Computed values

At the r2SCAN meta-GGA level, orthorhombic CaYNi2In4 (space group Amm2) shows a CIELAB lightness L* of 78, a CIELAB a* (+ red, − green) of -1, a colour coordinate b* of 3 and a CIELAB chroma of 3. At the r2SCAN meta-GGA level, tetragonal MgPd15In4 (space group P4/mmm) shows a CIELAB lightness L* of 85, a CIELAB a* (+ red, − green) of -3, a colour coordinate b* of 5 and a CIELAB chroma of 6.